First-principles data

compound, space group, functional, result
Ga3Ge, Fm-3m, vdW-DF-cx, unit cell volume (Z = 4) 308.2 Å³
Ge2LaSbTe5, P3m1, rev-vdW-DF2, cell volume V 283.5 Å³; number of formula units Z 1
Ir2Sc3Tl, P4/mmm, HSE06, unit cell volume 113.6 Å³; number of atoms in the cell 6
INdTe, Pmmn, PBE, cell volume (Z = 2) 284.1 Å³